Computed values

r²SCAN+U run on rhombohedral beryllium manganese oxide Be4MnO5 (#160) finished: volume of the unit cell (hexagonal axes) = 234.0 Å³, number of atoms in the cell = 30